Sr2Rh4CuSb3 [P-4m2, no. 115]
functional: r2SCAN
minimum rhodium–copper bond distance d_min: 2.58 angstrom
minimum rhodium–antimony bond distance d_min: 2.58 angstrom
minimum strontium–rhodium bond distance d_min: 3.35 angstrom